Simulation summary

1. NaAmW2O8 in I-4: DFT-r2SCAN Pugh's ratio B/G 2.31, vl 3.93 km s⁻¹, transverse elastic wave velocity vt 2.06 km s⁻¹, Debye sound velocity vD 2.30 km s⁻¹, Debye temperature 290 K, minimum lattice thermal conductivity 0.80 W/(m K)
2. Mn2O3 in R-3: r²SCAN+U Pugh's ratio B/G 2.45, vl 7.31 km s⁻¹, transverse elastic wave velocity vt 3.76 km s⁻¹, Debye sound velocity vD 4.21 km s⁻¹, Debye temperature 576 K, minimum lattice thermal conductivity 1.7 W/(m K)
3. Ta2BAs in P63/mmc: DFT-r2SCAN (remark: metallic, and in good metals electrons carry most of the heat) Pugh's ratio B/G 1.46, vl 5.71 km s⁻¹, transverse elastic wave velocity vt 3.42 km s⁻¹, Debye sound velocity vD 3.79 km s⁻¹, Debye temperature 460 K, minimum lattice thermal conductivity 1.2 W/(m K)
4. Ti2Pd2InSb in I-42d: DFT-r2SCAN Pugh's ratio B/G 2.59, vl 5.01 km s⁻¹, transverse elastic wave velocity vt 2.53 km s⁻¹, Debye sound velocity vD 2.84 km s⁻¹, Debye temperature 313 K, minimum lattice thermal conductivity 0.77 W/(m K)
5. CaLaFeWO6 in P1: r²SCAN+U Pugh's ratio B/G 2.69, vl 5.76 km s⁻¹, transverse elastic wave velocity vt 2.87 km s⁻¹, Debye sound velocity vD 3.22 km s⁻¹, Debye temperature 413 K, minimum lattice thermal conductivity 1.2 W/(m K)
6. La3YNi2 in C2/m: DFT-r2SCAN (remark: metallic, and in good metals electrons carry most of the heat) Pugh's ratio B/G 2.35, vl 2.94 km s⁻¹, transverse elastic wave velocity vt 1.53 km s⁻¹, Debye sound velocity vD 1.72 km s⁻¹, Debye temperature 169 K, minimum lattice thermal conductivity 0.36 W/(m K)
7. SrPdAl in P4/nmm: DFT-r2SCAN (remark: metallic, and in good metals electrons carry most of the heat) Pugh's ratio B/G 2.60, vl 3.25 km s⁻¹, transverse elastic wave velocity vt 1.64 km s⁻¹, Debye sound velocity vD 1.84 km s⁻¹, Debye temperature 189 K, minimum lattice thermal conductivity 0.43 W/(m K)
8. LaCu4As3 in P4/mmm: DFT-r2SCAN (remark: metallic, and in good metals electrons carry most of the heat) Pugh's ratio B/G 3.04, vl 4.35 km s⁻¹, transverse elastic wave velocity vt 2.08 km s⁻¹, Debye sound velocity vD 2.34 km s⁻¹, Debye temperature 269 K, minimum lattice thermal conductivity 0.70 W/(m K)
9. BaNd2O4 in Pnma: DFT-r2SCAN Pugh's ratio B/G 2.01, vl 5.00 km s⁻¹, transverse elastic wave velocity vt 2.74 km s⁻¹, Debye sound velocity vD 3.05 km s⁻¹, Debye temperature 352 K, minimum lattice thermal conductivity 0.87 W/(m K)
10. La4PtAu in P2_1/m: DFT-r2SCAN (remark: metallic, and in good metals electrons carry most of the heat) Pugh's ratio B/G 2.36, vl 2.72 km s⁻¹, transverse elastic wave velocity vt 1.42 km s⁻¹, Debye sound velocity vD 1.58 km s⁻¹, Debye temperature 149 K, minimum lattice thermal conductivity 0.31 W/(m K)
11. LaMgZn10 in Pmmm: DFT-r2SCAN (remark: metallic, and in good metals electrons carry most of the heat) Pugh's ratio B/G 1.88, vl 4.49 km s⁻¹, transverse elastic wave velocity vt 2.50 km s⁻¹, Debye sound velocity vD 2.79 km s⁻¹, Debye temperature 323 K, minimum lattice thermal conductivity 0.80 W/(m K)
12. Cs5Cd2Tl11 in Amm2: DFT-r2SCAN (remark: metallic, and in good metals electrons carry most of the heat) Pugh's ratio B/G 1.74, vl 1.78 km s⁻¹, transverse elastic wave velocity vt 1.02 km s⁻¹, Debye sound velocity vD 1.13 km s⁻¹, Debye temperature 99 K, minimum lattice thermal conductivity 0.18 W/(m K)
13. Fe5IrAl6 in Cmmm: DFT-r2SCAN (remark: metallic, and in good metals electrons carry most of the heat) Pugh's ratio B/G 1.67, vl 6.32 km s⁻¹, transverse elastic wave velocity vt 3.65 km s⁻¹, Debye sound velocity vD 4.05 km s⁻¹, Debye temperature 517 K, minimum lattice thermal conductivity 1.4 W/(m K)
14. TiRhCuIn in F-43m: DFT-r2SCAN (remark: metallic, and in good metals electrons carry most of the heat) Pugh's ratio B/G 4.23, vl 4.89 km s⁻¹, transverse elastic wave velocity vt 2.07 km s⁻¹, Debye sound velocity vD 2.34 km s⁻¹, Debye temperature 281 K, minimum lattice thermal conductivity 0.81 W/(m K)
15. Nb2CrB2 in P4/mbm: DFT-r2SCAN (remark: metallic, and in good metals electrons carry most of the heat) Pugh's ratio B/G 1.33, vl 8.43 km s⁻¹, transverse elastic wave velocity vt 5.16 km s⁻¹, Debye sound velocity vD 5.70 km s⁻¹, Debye temperature 753 K, minimum lattice thermal conductivity 2.1 W/(m K)
16. SiNF in Pmn2_1: r²SCAN+rVV10 Pugh's ratio B/G 1.45, vl 7.22 km s⁻¹, transverse elastic wave velocity vt 4.33 km s⁻¹, Debye sound velocity vD 4.79 km s⁻¹, Debye temperature 637 K, minimum lattice thermal conductivity 1.8 W/(m K)
17. La4Pd5Pt2 in P2/m: DFT-r2SCAN (remark: metallic, and in good metals electrons carry most of the heat) Pugh's ratio B/G 3.68, vl 3.64 km s⁻¹, transverse elastic wave velocity vt 1.63 km s⁻¹, Debye sound velocity vD 1.84 km s⁻¹, Debye temperature 194 K, minimum lattice thermal conductivity 0.48 W/(m K)
18. Sc6CuSn2 in P-62m: DFT-r2SCAN (remark: metallic, and in good metals electrons carry most of the heat) Pugh's ratio B/G 2.12, vl 5.05 km s⁻¹, transverse elastic wave velocity vt 2.72 km s⁻¹, Debye sound velocity vD 3.03 km s⁻¹, Debye temperature 320 K, minimum lattice thermal conductivity 0.73 W/(m K)
19. Na2LiP3O9·4H2O in P-1: DFT-r2SCAN Pugh's ratio B/G 1.90, vl 5.01 km s⁻¹, transverse elastic wave velocity vt 2.79 km s⁻¹, Debye sound velocity vD 3.11 km s⁻¹, Debye temperature 422 K, minimum lattice thermal conductivity 1.2 W/(m K)
20. Cs2B12Cl12 in R-3: DFT-r2SCAN Pugh's ratio B/G 2.08, vl 2.23 km s⁻¹, transverse elastic wave velocity vt 1.21 km s⁻¹, Debye sound velocity vD 1.35 km s⁻¹, Debye temperature 140 K, minimum lattice thermal conductivity 0.31 W/(m K)
21. MgGaSnS4 in Imma: DFT-r2SCAN (remark: metallic, and in good metals electrons carry most of the heat) Pugh's ratio B/G 2.31, vl 5.51 km s⁻¹, transverse elastic wave velocity vt 2.89 km s⁻¹, Debye sound velocity vD 3.23 km s⁻¹, Debye temperature 347 K, minimum lattice thermal conductivity 0.82 W/(m K)
22. HfNiZn in P-62m: DFT-r2SCAN (remark: metallic, and in good metals electrons carry most of the heat) Pugh's ratio B/G 3.04, vl 4.46 km s⁻¹, transverse elastic wave velocity vt 2.13 km s⁻¹, Debye sound velocity vD 2.40 km s⁻¹, Debye temperature 289 K, minimum lattice thermal conductivity 0.80 W/(m K)
23. TcC3O3Cl in I-43m: r²SCAN+rVV10 Pugh's ratio B/G 1.81, vl 3.02 km s⁻¹, transverse elastic wave velocity vt 1.70 km s⁻¹, Debye sound velocity vD 1.89 km s⁻¹, Debye temperature 223 K, minimum lattice thermal conductivity 0.56 W/(m K)
24. Ca3Zn4Ga4 in Immm: DFT-r2SCAN (remark: metallic, and in good metals electrons carry most of the heat) Pugh's ratio B/G 1.79, vl 4.36 km s⁻¹, transverse elastic wave velocity vt 2.46 km s⁻¹, Debye sound velocity vD 2.74 km s⁻¹, Debye temperature 298 K, minimum lattice thermal conductivity 0.69 W/(m K)
25. Ag4ZrSe4 in I-42m: r²SCAN+rVV10 Pugh's ratio B/G 4.40, vl 3.25 km s⁻¹, transverse elastic wave velocity vt 1.36 km s⁻¹, Debye sound velocity vD 1.54 km s⁻¹, Debye temperature 155 K, minimum lattice thermal conductivity 0.38 W/(m K)
26. D024 ThPd3: DFT-r2SCAN (remark: metallic, and in good metals electrons carry most of the heat) Pugh's ratio B/G 2.82, vl 4.22 km s⁻¹, transverse elastic wave velocity vt 2.07 km s⁻¹, Debye sound velocity vD 2.33 km s⁻¹, Debye temperature 262 K, minimum lattice thermal conductivity 0.66 W/(m K)
27. MgFe2B6 in Immm: DFT-r2SCAN (remark: metallic, and in good metals electrons carry most of the heat) Pugh's ratio B/G 1.58, vl 9.32 km s⁻¹, transverse elastic wave velocity vt 5.46 km s⁻¹, Debye sound velocity vD 6.05 km s⁻¹, Debye temperature 885 K, minimum lattice thermal conductivity 2.7 W/(m K)
28. La2Ni4CuP3 in P-4m2: DFT-r2SCAN (remark: metallic, and in good metals electrons carry most of the heat) Pugh's ratio B/G 2.22, vl 5.56 km s⁻¹, transverse elastic wave velocity vt 2.95 km s⁻¹, Debye sound velocity vD 3.30 km s⁻¹, Debye temperature 395 K, minimum lattice thermal conductivity 1.0 W/(m K)
29. PdTiTe4 in P2/m: r²SCAN+rVV10 (remark: metallic, and in good metals electrons carry most of the heat) Pugh's ratio B/G 2.83, vl 2.80 km s⁻¹, transverse elastic wave velocity vt 1.37 km s⁻¹, Debye sound velocity vD 1.54 km s⁻¹, Debye temperature 154 K, minimum lattice thermal conductivity 0.35 W/(m K)
30. MgCdTe2 in Pmn2_1: r²SCAN+rVV10 Pugh's ratio B/G 3.14, vl 3.46 km s⁻¹, transverse elastic wave velocity vt 1.64 km s⁻¹, Debye sound velocity vD 1.84 km s⁻¹, Debye temperature 169 K, minimum lattice thermal conductivity 0.36 W/(m K)
31. Mg3Ta6O11 in P-3m1: DFT-r2SCAN Pugh's ratio B/G 2.02, vl 6.01 km s⁻¹, transverse elastic wave velocity vt 3.28 km s⁻¹, Debye sound velocity vD 3.66 km s⁻¹, Debye temperature 479 K, minimum lattice thermal conductivity 1.3 W/(m K)
32. Na3AgS2 in Ibam: DFT-r2SCAN Pugh's ratio B/G 2.14, vl 4.24 km s⁻¹, transverse elastic wave velocity vt 2.27 km s⁻¹, Debye sound velocity vD 2.54 km s⁻¹, Debye temperature 265 K, minimum lattice thermal conductivity 0.60 W/(m K)